r2SCAN predicts that Co4La3Ge4 in I-43m has a magnetic moment per atom of 0.00 μB per atom.
HSE06 predicts that Tl3TaS4 in I-43m has a calculated minimum direct energy gap of 3.27 eV, a calculated Eg (with SOC) of 2.68 eV and a calculated Eg^dir (with SOC) of 2.93 eV. When it is measured, the optical gap is 2.6 eV (optical transmittance edge).
r²SCAN+U+rVV10 gives MnHg3S2F6 in P-3m1 an average on-site plus induced spin moment μs per Mn of 3 Bohr magnetons.
HSE06 + spin-orbit coupling gives BaCdPF in P4/nmm a relaxation-time-normalized electrical conductivity of the undoped crystal parallel to the a axis at 900 K of 0.00013 ×10¹⁸ per Ω m s and a σcc/τ at zero doping and T = 900 K of 1e-05 ×10¹⁸ per Ω m s.
r²SCAN+rVV10 predicts that In2HfF6 in P-3m1 has an EFG Vzz (In) of -4.14 ×10²¹ V/m², an asymmetry parameter of the electric field gradient at In of 0.00, an In NQCC (absolute value) of 77.3 MHz, a frequency of the uppermost In NQR line of 12.9 MHz, an EFG Vzz (Hf) of 3.39 ×10²¹ V/m² and an asymmetry parameter of the electric field gradient at Hf of 0.00.
HSE06 gives a fluorine atom occupying an oxygen lattice site in MoO3 in Pna21 (4a site at (0.25, 0.27, 0.04)) (remark: further charges may be stable) a charge-state transition level (+1/0) referenced to the VBM of 2.73 eV and a charge-state transition level (+1/0) under the CBM of 0.35 eV.
r2SCAN gives GaIr2YSi(100) in P4/nmm (10.2 Å thick film) a γ_surf of 1.79 J/m².
r2SCAN predicts that ordered Ba0.5Ca0.5Si in Pmc21 has a reflectance at a wavelength of 450 nm of 43 %, a reflectance at a wavelength of 550 nm of 36 %, a reflectance at a wavelength of 633 nm of 42 % and a reflectance at a wavelength of 650 nm of 42 %.
r²SCAN with HSE06 band edges gives a nitrogen atom occupying an oxygen lattice site in LN-type SnZnO3 (in the growth environment that most promotes this defect) a defect formation energy ΔHD,q (q = 0, EF = EV) of 2.78 eV and a defect formation energy ΔHD,q (q = -1, EF = EV) of 5.07 eV.
r2SCAN gives langasite-type TaGa3Ca3Si2O14 a mass density of 4.63 g cm⁻³, an energy relative to competing phases of 4 meV/atom and a cohesion energy of 6.03 eV atom⁻¹. In experiments on TaGa3Ca3Si2O14 (P321), the density is 4.63 g/cm³ (langasite type, single crystal, 298 K).
TM predicts that AlV4TiC2 in P-6m2 has a ΔEf of -0.46 eV atom⁻¹.
B3LYP predicts that stannite ZnCu2GeSe4 has a ΔEf of -0.50 eV atom⁻¹.
r2SCAN predicts that UB12H12 in P31c has a modulus of the U atomic spin moment with SO coupling of 2.87 Bohr magnetons.
r2SCAN predicts that NiCoFe2N in P4/mmm has an ε2 at 0.5 eV excluding the intraband (Drude) term of 37, an ε2 at 0.75 eV excluding the intraband (Drude) term of 33, an ε2 at 1 eV excluding the intraband (Drude) term of 30, an ε2 at 1.25 eV excluding the intraband (Drude) term of 23, an ε2 at 1.5 eV excluding the intraband (Drude) term of 24 and an ε2 at 2 eV excluding the intraband (Drude) term of 17.
r2SCAN predicts that SrLaNi8B2 in P6/mmm has a hyperbolic window width of 0.00 eV and an average interband contribution to Im(ε) in the 800–2500 nm range of 44.
RPBE gives danburite (CaSi2B2O8) (remark: of the electrons alone, at long wavelengths) a RI of 1.67 and a refractive index anisotropy (Δn) of 0.00666. In experiments on it, the refractive index is 1.633 (danburite, at 589 nm) and the size of the birefringence is 0.006 (danburite, single crystal, at 589 nm, approximate, yellow natural gem).
r2SCAN predicts that a neutral interstitial hydrogen atom in CuPd3O6 in R3 (40-atom host supercell, chemical potentials taken from the elemental phases) has a ΔEf of -0.24 eV.
HSE06 gives Pt3CoO6 in Cmmm (P = 8 GPa) (remark: not the ground state) a largest on-site spin moment of 2.730 Bohr magnetons.
DD-r²SCANH gives C10H4N2S2 in P-1 (biaxially strained by -1% in the (010) plane) a calculated Eg (direct) of 4.037 eV.
r²SCAN + spin-orbit coupling predicts that free carriers (electrons) in GeAs2Se4 in R-3m (remark: The undoped crystal's own electrons and holes change the coefficient by 10 μV/K or more up to 10¹⁸ per cm³ at 600 K and up to 10¹⁹ at 900 K, and the second set's often at heavier doping and lower temperature too. Those values hang on the gap, and on giving electrons and holes the same relaxation time. r2SCAN usually makes a gap too narrow. HSE06 gives these bands a gap of 0.75 eV) has a peak thermoelectric power factor per relaxation time at room temperature of 21 ×10¹⁰ W/(m K² s) and a peak thermoelectric power factor per relaxation time at 600 K of 67 ×10¹⁰ W/(m K² s).
r2SCAN gives PdGeSb in P21/c a ΔEf of -0.28 eV atom⁻¹.
r2SCAN gives the strontium-zirconium pair (Sr_La–Zr_La) in A-type La2O3 a lowest obtained energy ΔE_min at 5.45 Å defect spacing and charge 0, measured from the closest-pair configuration of 0.06 eV and a lowest obtained energy ΔE_min at 5.51 Å defect spacing and charge 0, measured from the closest-pair configuration of 0.03 eV.
G₀W₀@r²SCAN predicts that W3Ti in Immm has a G0W0 electron lifetime at 2 eV of 11.9 fs, a G0W0 electron inelastic scattering length at 2 eV of 7.5 nm, a G0W0 electron inelastic scattering length at 5 eV of 1.1 nm, a G0W0 hole lifetime at 2 eV of 5.8 fs and a G0W0 hole inelastic mean free path at 2 eV of 1.8 nm.
r²SCAN+D3(BJ)+SOC predicts that GaRhZr4(100) in I422 (13.3 Å thick film) has a workfunction of 3.31 eV.
r2SCAN gives IrSc2Ge in P21/m a bulk modulus B0 of 113 GPa.
r2SCAN predicts that SnCaSr in Pnma has a bulk modulus B0 of 32 GPa.
r2SCAN gives Al5Cu3La in Cmcm a L* (CIELAB colour) of 82, a colour parameter a* of 0.00, a colour coordinate b* of 0.00 and a C* of 0.00.
r²SCAN + spin-orbit coupling predicts that RuNiTi2Sb2 in I-42d (remark: The undoped crystal's own electrons and holes change the coefficient by 10 μV/K or more up to 10¹⁹ per cm³ at 600 K and up to 10²⁰ at 900 K, and the second set's often at heavier doping and lower temperature too. Those values, of which some even have their sign reversed, hang on the gap, and on giving electrons and holes the same relaxation time. HSE06 gives these bands a gap of 0.75 eV) has a number density of carriers of each sign without doping at room temperature of 3.8e+15 per cm³, a number density of carriers of each sign without doping at 600 K of 1.4e+18 per cm³ and a number density of carriers of each sign without doping at 900 K of 1.5e+19 per cm³.
the Boltzmann equation for a metal (on r²SCAN's electron-phonon coupling, with PBEsol's spin-orbit correction) gives LiHf3B8 in P6/mmm (spin-orbit: if heavy) a phonon contribution to the electrical resistivity at room temperature of 14.82 uOhm cm, a lowest principal value of ρe-ph at room temperature from r2SCAN with any correction for spin-orbit interaction of 11.66 uOhm cm, a r2SCAN electrical resistivity anisotropy ratio (max/min, including any SOC correction) of 2.78, a r2SCAN electron mean free path at room temperature, including any spin-orbit correction of 16.4 nm, an electron transport relaxation time τtr at room temperature (Drude model, r2SCAN, incl. any SOC correction) of 22.5 fs and a line resistivity at 8 nm linewidth and 300 K (square cross-section, r2SCAN with any spin-orbit coupling correction) of 29.4 uOhm cm.
HSE06 gives CoNaBr3 in Ama2 a calculated Eg of 4.01 eV.
r²SCAN with HSE06 band edges predicts that a manganese atom occupying an aluminum lattice site in Al2BeSiN4 in I-42m has a ZPL position for electron capture by a center of charge +1 of 2.51 eV, a lattice reorganization energy λ (e⁻ capture, initial q = +1) of 0.75 eV, a mean phonon energy Eph for capture of an electron by the +1 charge state of 93 meV, a lower limit of the Huang-Rhys parameter for electron capture at q = +1 of 8.0, a classical barrier for electron capture by multiphonon emission at a center of charge +1 of 1.03 eV and a vertical emission energy for radiative electron capture by the +1 state of 1.76 eV.
r²SCAN+rVV10 gives Hg2SO4 in P2/c a 11 component of the elastic stiffness tensor in Voigt notation of 128 GPa, a 12 component of the elastic stiffness tensor in Voigt notation of 37.9 GPa, a 13 component of the elastic stiffness tensor in Voigt notation of 43.1 GPa, a 22 component of the elastic stiffness tensor in Voigt notation of 49.1 GPa, a 23 component of the elastic stiffness tensor in Voigt notation of 37.7 GPa and a 33 component of the elastic stiffness tensor in Voigt notation of 61.3 GPa.